formula & symmetry & method & reflectance at a wavelength of 450 nm [%] & reflectance at a wavelength of 550 nm [%] & reflectance at a wavelength of 633 nm [%] & reflectance at a wavelength of 650 nm [%] \\
\hline
Tb$_{4}$PdGa$_{12}$ & Im$\bar{3}$m, cubic & DFT-r2SCAN & 65 & 61 & 61 & 62 \\
ScSb & Pm$\bar{3}$m, cubic & DFT-r2SCAN & 52 & 49 & 47 & 47 \\
PtSb$_{2}$ & Pnnm, orthorhombic & DFT-r2SCAN & 60 & 56 & 54 & 53 \\
TiVC & Pnma, orthorhombic & DFT-r2SCAN & 48 & 49 & 50 & 51 \\
Sr$_{2}$SnBi$_{4}$ & I4/mmm, tetragonal & r2SCAN+rVV10 & 65 & 76 & 79 & 79 \\
V$_{4}$O$_{9}$ & Pnma, orthorhombic & r2SCAN+U & 18 & 19 & 16 & 16 \\
YPtCuGe$_{2}$ & I$\bar{4}$m2, tetragonal & DFT-r2SCAN & 44 & 46 & 50 & 51 \\
Ca2Pt4AlGe3 & P-4m2 & DFT-r2SCAN & 48 & 57 & 65 & 65 \\